First-principles data

1. Fe2TcBr8 (space group C2/m): HSE06 sizes of the largest moments within atomic spheres (Fe) 3.52 μB, sizes of the largest moments within atomic spheres (Tc) 2.25 μB
2. BaPbSe2 (space group Pmm2): r2SCAN+rVV10 mean Bader basin volume (Ba) 27.0 Å³, mean Bader basin volume (Pb) 28.9 Å³, mean Bader basin volume (Se) 37.9 Å³
3. MgMn6As4 (space group P-6m2): r²SCAN field gradient Vzz (Mg) -0.09 ×10²¹ V/m², field gradient's asymmetry (Mg) 0.84, quadrupole coupling size (Mg) 0.443 MHz, highest NQR line (Mg) 0.120 MHz
4. Ca2PdNiZn (space group Imm2), at 10 GPa: PBEsol density of states within about 0.2 eV of the Fermi level 0.448 states/eV per atom
5. In2BiAs (space group I-42d): r2SCAN+rVV10 mean phonon frequency 119 cm-1, Debye temperature of the mean phonon frequency 228 K, widest phonon gap 32 cm-1, zero point energy 22.1 meV/atom, isochoric specific heat at 298 K 0.188 J/(g K)
6. monoclinic HfO2 (space group P21/c), Mg on Hf's site next to Sn on Hf's site: PBE0 binding energy (positive if they attract) (Mg_Hf(0) + Sn_Hf(0) → Mg_Hf–Sn_Hf(0)) 0.30 eV, binding energy (positive if they attract) (Mg_Hf(-2) + Sn_Hf(0) → Mg_Hf–Sn_Hf(-2)) 0.06 eV, binding energy (positive if they attract) (Mg_Hf(-2) + Sn_Hf(-2) → Mg_Hf–Sn_Hf(-4)) -0.44 eV
7. Rb2Hg2TeO6 (space group C2/m): r²SCAN electron effective mass 0.39 electron masses
8. InVO(PO4) (space group P-1), at 300 K: r2SCAN+U lattice thermal conductivity 5.5 W/(m K), isotopically pure lattice thermal conductivity 5.5 W/(m K), lattice thermal conductivity in 100 nm grains 3.5 W/(m K), lattice thermal diffusivity 2.2 mm²/s, isochoric heat capacity 2.45 MJ/(m³ K), heat capacity weighted anharmonic linewidth percent of frequency 1.7
9. SnNb3O6 (space group P6_3/mcm): r²SCAN (remark: has imaginary modes; without LO-TO splitting) highest zone-center phonon 668 cm⁻¹
10. ZrTi2C3 (space group P-3m1): r²SCAN interband ε2 (0.5 eV) 33, interband ε2 (0.75 eV) 33, interband ε2 (1 eV) 26, interband ε2 (1.25 eV) 21, interband ε2 (1.5 eV) 19, interband ε2 (2 eV) 15
11. a-Zr0.64Si0.36O2: r2SCAN+rVV10 (remark: a learned potential made the glass; this method failed its lab check; its conductivities tend to be low) Allen-Feldman thermal conductivity (600 K) 0.992 W/(m K)
12. VPd2Au (space group Pmmm): r2SCAN + SOC orbital moments (spins along c, Au) 0.017 μB
13. Sc2CuSb (space group Amm2): r²SCAN electrons per atom (filled shells, Sb 5p) 4.1, band centre from the Fermi level (filled shells, Sb 5p) -3.50 eV
14. NaMo3S3 (space group P6_3/m): r²SCAN quadrupole coupling size (Mo) 3.76 MHz, highest NQR line (Mo) 1.04 MHz, field gradient Vzz (S) -2.89 ×10²¹ V/m², field gradient's asymmetry (S) 0.10, quadrupole coupling size (S) 4.84 MHz, highest NQR line (S) 2.43 MHz
15. Cu2Au8In (space group C2/m): r²SCAN states at the Fermi level 0.28 per eV per atom
16. TlPa3O8 (space group P-3m1): HSE06 computed band gap 2.82 eV
17. ScGa3N4 (space group Cm): r²SCAN electron density of states mass 0.22 m_e, effective density of conduction states at 300 K 2.6e+18 per cm³, distance to the next conduction band 1.71 eV, hole mass 1.8 m_e, hole density of states mass 3.4 m_e, effective density of valence states at 300 K 1.6e+20 per cm³
18. Y2MgPtO6 (space group P2_1/c): r²SCAN cohesive energy with spin-orbit coupling 5.99 eV/atom
19. Mn3Fe2RhAs3 (space group Amm2): r²SCAN plasma frequency 3.10 eV, rms Fermi velocity 3.72 ×10⁵ m/s, resistivity times mean free path 21.2 ×10⁻¹⁶ Ω m², lowest plasma frequency 2.65 eV, highest plasma frequency 3.59 eV, resistivity times mean free path along best axis 15.7 ×10⁻¹⁶ Ω m²
20. Ru2ZnSi (space group Cmcm): r²SCAN elastic constant (C44) 128 GPa, elastic constant (C55) 125 GPa, elastic constant (C66) 75.4 GPa
21. Bi3AsS6 (space group Cmc21): rSCAN computed widest gap near the Fermi level 1.658 eV, computed gap between filled and empty levels 1.658 eV
22. Al2SbAs (space group Cmmm), 3 + 3 superlattice: HSE06 computed band gap 1.53 eV
23. FeZn7 (space group Fm-3m): r²SCAN wavelength (dip in reflectance) 540 nm, reflectance (dip in reflectance) 60 %
24. C16H22N2O5 (space group P1): HSE06 computed least direct gap 4.22 eV, computed band gap with spin-orbit coupling 4.15 eV